DFT results

Task: estimate the r2SCAN meta-GGA result for Cs₂K₃TlO₄ (space group No. 11).
Answer: cell volume V 459.8 Å³ and number of atoms in the cell 20

Task: estimate the r2SCAN+rVV10 result for SiTeSe (space group P21/c).
Answer: cell volume (Z = 16) 1446 Å³ and volume per atom 30.12 Å³

Q: What does r2SCAN meta-GGA give for Zr₂Ti₃Ir (space group No. 194)?
A: The unit-cell volume is 220.1 Å³ and the number of formula units Z is 2.

Task: estimate the DFT (PBEsol) result for ReB2-type RuB₂.
Answer: cell volume 52.53 Å³ and number of atoms in the cell 6

Task: estimate the revPBE result for Al₃GaP₄ (space group No. 215).
Answer: cell volume V 170.8 Å³, number of formula units Z 1 and volume per atom 21.34 Å³

Task: estimate the r2SCAN meta-GGA result for LaNi₂Zn₁₀ (space group No. 69).
Answer: unit-cell volume 783.1 Å³ and number of atoms in the cell 52

Q: What does r2SCAN meta-GGA give for CaLaTeSe (space group No. 160)?
A: The cell volume (hexagonal axes) is 361.4 Å³ and the number of atoms in the cell is 12.

Task: estimate the vdW-DF3-opt2 result for OF₂ (space group No. 136).
Answer: volume of the conventional unit cell 77.92 Å³, number of atoms in the cell 6 and volume per atom 12.99 Å³